Sn3GeSi2N8 in Pm, no. 6 was studied in PBE, where its volume of the unit cell (14 atoms) equals 193.6 Å³.